Simulation summary

| Compound | Symmetry | Functional | RI at 589 nm (vibration direction 19° from b) | Refractive index n at 43° from [100] (λ = 589 nm) | n(589 nm) at 42° from c |
|---|---|---|---|---|---|
| C24H32CuN8O4S2 | P-1 | r2SCAN+rVV10 shifted to the HSE06 gap | 1.64 | 1.72 | 1.86 |